Calculated properties

Crystal & Space group & Functional & Result \\
\hline
U$_6$Co$_{12}$Ge$_4$C & Im$\bar{3}$m & DFT-r2SCAN & energy above the hull (EAH) 0.0 meV atom⁻¹; E$_{coh}$ 5.17 eV/atom; DOS at E$_F$ 1.06 per eV per atom; bare electronic specific heat coefficient γ 57.3 mJ/(mol K²); ρ$_{calc}$ 12.22 g/cm^3; spin-orbit-corrected formation energy per atom -0.318 eV/atom \\
Pd5Ag2Sn & I4/mmm & DFT-r2SCAN & energy above the hull (EAH) 0.0 meV atom⁻¹; E$_{coh}$ 3.98 eV/atom; DOS at E$_F$ 0.16 per eV per atom; bare electronic specific heat coefficient γ 3.12 mJ/(mol K²); ρ$_{calc}$ 11.23 g/cm^3; spin-orbit-corrected formation energy per atom -0.293 eV/atom \\
Mg$_2$HfZr & P2$_1$/m & DFT-r2SCAN & energy above the hull (EAH) 57 meV atom⁻¹; E$_{coh}$ 3.83 eV/atom; DOS at E$_F$ 0.71 per eV per atom; bare electronic specific heat coefficient γ 6.68 mJ/(mol K²); ρ$_{calc}$ 5.70 g/cm^3; spin-orbit-corrected formation energy per atom 0.040 eV/atom \\
CaPdZn2Ga & Imm2 & DFT-r2SCAN & energy above the hull (EAH) 75 meV atom⁻¹; E$_{coh}$ 2.87 eV/atom; DOS at E$_F$ 0.41 per eV per atom; bare electronic specific heat coefficient γ 4.90 mJ/(mol K²); ρ$_{calc}$ 6.15 g/cm^3 \\
Ca4GeP & P4/mmm & DFT-r2SCAN & energy above the hull (EAH) 23 meV atom⁻¹; E$_{coh}$ 3.50 eV/atom; DOS at E$_F$ 0.41 per eV per atom; bare electronic specific heat coefficient γ 5.88 mJ/(mol K²); ρ$_{calc}$ 2.57 g/cm^3 \\
WMo4Si3 & I4/mcm & DFT-r2SCAN & energy above the hull (EAH) 4 meV atom⁻¹; E$_{coh}$ 5.92 eV/atom; DOS at E$_F$ 0.51 per eV per atom; bare electronic specific heat coefficient γ 9.60 mJ/(mol K²); ρ$_{calc}$ 9.48 g/cm^3; spin-orbit-corrected formation energy per atom -0.350 eV/atom \\
Y$_3$Ni$_8$Rh & R$\bar{3}$m & DFT-r2SCAN & energy above the hull (EAH) 5 meV atom⁻¹; E$_{coh}$ 4.99 eV/atom; DOS at E$_F$ 0.72 per eV per atom; bare electronic specific heat coefficient γ 20.4 mJ/(mol K²); ρ$_{calc}$ 8.02 g/cm^3 \\
IrNb3Te6 & P6322 & DFT-r2SCAN & energy above the hull (EAH) 137 meV atom⁻¹; E$_{coh}$ 4.42 eV/atom; DOS at E$_F$ 0.50 per eV per atom; bare electronic specific heat coefficient γ 11.9 mJ/(mol K²); ρ$_{calc}$ 8.46 g/cm^3; spin-orbit-corrected formation energy per atom -0.399 eV/atom \\
MoNi$_9$Sn$_2$ & P4/mmm & DFT-r2SCAN & energy above the hull (EAH) 34 meV atom⁻¹; E$_{coh}$ 4.58 eV/atom; DOS at E$_F$ 0.79 per eV per atom; bare electronic specific heat coefficient γ 22.4 mJ/(mol K²); ρ$_{calc}$ 9.74 g/cm^3; spin-orbit-corrected formation energy per atom -0.074 eV/atom \\
La$_2$IrZn$_2$ & C2/m & DFT-r2SCAN & energy above the hull (EAH) 12 meV atom⁻¹; E$_{coh}$ 4.15 eV/atom; DOS at E$_F$ 0.70 per eV per atom; bare electronic specific heat coefficient γ 8.25 mJ/(mol K²); ρ$_{calc}$ 8.14 g/cm^3; spin-orbit-corrected formation energy per atom -0.550 eV/atom \\
BaCeI$_4$ & C2/c & r²SCAN+U & energy above the hull (EAH) 0.0 meV atom⁻¹; DOS at E$_F$ 0.53 per eV per atom; bare electronic specific heat coefficient γ 7.50 mJ/(mol K²); ρ$_{calc}$ 5.13 g/cm^3; total DOS at the Fermi energy calculated with SOC 0.51 per eV per atom \\
Ba$_3$Al$_2$Sn$_2$ & Immm & DFT-r2SCAN & energy above the hull (EAH) 0.0 meV atom⁻¹; E$_{coh}$ 3.47 eV/atom; DOS at E$_F$ 0.35 per eV per atom; bare electronic specific heat coefficient γ 5.74 mJ/(mol K²); ρ$_{calc}$ 4.62 g/cm^3; spin-orbit-corrected formation energy per atom -0.642 eV/atom \\
Ba$_2$IrN$_2$ & I4/mmm & DFT-r2SCAN & energy above the hull (EAH) 33 meV atom⁻¹; E$_{coh}$ 4.80 eV/atom; DOS at E$_F$ 0.59 per eV per atom; bare electronic specific heat coefficient γ 7.00 mJ/(mol K²); ρ$_{calc}$ 7.28 g/cm^3; spin-orbit-corrected formation energy per atom -0.651 eV/atom \\
Sc$_5$Al & Cm & DFT-r2SCAN & energy above the hull (EAH) 73 meV atom⁻¹; E$_{coh}$ 4.08 eV/atom; DOS at E$_F$ 0.83 per eV per atom; bare electronic specific heat coefficient γ 11.70 mJ/(mol K²); ρ$_{calc}$ 3.02 g/cm^3 \\
Mg4RuIrGe2 & P-6m2 & DFT-r2SCAN & energy above the hull (EAH) 27 meV atom⁻¹; E$_{coh}$ 3.89 eV/atom; DOS at E$_F$ 0.51 per eV per atom; bare electronic specific heat coefficient γ 9.68 mJ/(mol K²); ρ$_{calc}$ 6.40 g/cm^3; spin-orbit-corrected formation energy per atom -0.385 eV/atom \\
Sc3Zn3Ga2 & Cmcm & DFT-r2SCAN & energy above the hull (EAH) 65 meV atom⁻¹; E$_{coh}$ 3.27 eV/atom; DOS at E$_F$ 0.57 per eV per atom; bare electronic specific heat coefficient γ 10.72 mJ/(mol K²); ρ$_{calc}$ 5.44 g/cm^3 \\
SrCa$_3$Zn$_8$ & R3m & DFT-r2SCAN & energy above the hull (EAH) 57 meV atom⁻¹; E$_{coh}$ 1.89 eV/atom; DOS at E$_F$ 0.53 per eV per atom; bare electronic specific heat coefficient γ 15.0 mJ/(mol K²); ρ$_{calc}$ 4.99 g/cm^3 \\
La$_2$CuZn$_3$Ga$_4$ & P$\bar{4}$m2 & DFT-r2SCAN & energy above the hull (EAH) 22 meV atom⁻¹; E$_{coh}$ 3.30 eV/atom; DOS at E$_F$ 0.34 per eV per atom; bare electronic specific heat coefficient γ 8.1 mJ/(mol K²); ρ$_{calc}$ 7.06 g/cm^3 \\
Co$_{10}$B$_3$Sb & Fm$\bar{3}$m & DFT-r2SCAN & energy above the hull (EAH) 88 meV atom⁻¹; E$_{coh}$ 4.93 eV/atom; DOS at E$_F$ 0.58 per eV per atom; bare electronic specific heat coefficient γ 19.2 mJ/(mol K²); ρ$_{calc}$ 8.67 g/cm^3; spin-orbit-corrected formation energy per atom -0.047 eV/atom \\
Ba$_2$PtIn$_2$ & C2/m & DFT-r2SCAN & energy above the hull (EAH) 54 meV atom⁻¹; E$_{coh}$ 3.61 eV/atom; DOS at E$_F$ 0.70 per eV per atom; bare electronic specific heat coefficient γ 8.20 mJ/(mol K²); ρ$_{calc}$ 7.06 g/cm^3; spin-orbit-corrected formation energy per atom -0.682 eV/atom \\
V$_2$Mo$_2$Cr & Cmcm & DFT-r2SCAN & energy above the hull (EAH) 66 meV atom⁻¹; E$_{coh}$ 4.86 eV/atom; DOS at E$_F$ 0.55 per eV per atom; bare electronic specific heat coefficient γ 6.55 mJ/(mol K²); ρ$_{calc}$ 8.22 g/cm^3 \\
Zr$_7$In & Fm$\bar{3}$m & DFT-r2SCAN & energy above the hull (EAH) 82 meV atom⁻¹; E$_{coh}$ 5.35 eV/atom; DOS at E$_F$ 1.22 per eV per atom; bare electronic specific heat coefficient γ 22.96 mJ/(mol K²); ρ$_{calc}$ 6.81 g/cm^3 \\
Sc$_3$MnRu$_2$ & P4/mmm & DFT-r2SCAN & energy above the hull (EAH) 0.0 meV atom⁻¹; E$_{coh}$ 5.12 eV/atom; DOS at E$_F$ 0.43 per eV per atom; bare electronic specific heat coefficient γ 6.06 mJ/(mol K²); ρ$_{calc}$ 6.23 g/cm^3 \\
Ta$_2$NbRh$_3$ & Pmma & DFT-r2SCAN & energy above the hull (EAH) 37 meV atom⁻¹; E$_{coh}$ 6.92 eV/atom; DOS at E$_F$ 0.77 per eV per atom; bare electronic specific heat coefficient γ 10.80 mJ/(mol K²); ρ$_{calc}$ 13.51 g/cm^3; spin-orbit-corrected formation energy per atom -0.480 eV/atom \\